{"compound": "monoclinic C4H4Li2O6", "space_group": "Cc, monoclinic", "method": "r²SCAN+rVV10", "vib. entropy (50 K) [J/(mol K)]": 14, "vib. entropy (100 K) [J/(mol K)]": 46, "vib. entropy (200 K) [J/(mol K)]": 115, "vib. entropy (298 K) [J/(mol K)]": 178, "vib. entropy (600 K) [J/(mol K)]": 339, "vib. entropy (1000 K) [J/(mol K)]": 498}